DFT results

Zr$_{2}$CoNi(010) surface in P2$_{1}$/m, 8.0 Å thick film / PBEsol+DMFT / electronic specific-heat coefficient γ: 8.092 mJ/(mol K²)
Mo$_{3}$IrN in Pm$\bar{3}$m / PBEsol+DMFT / electronic specific-heat coefficient γ: 11.275 mJ/(mol K²)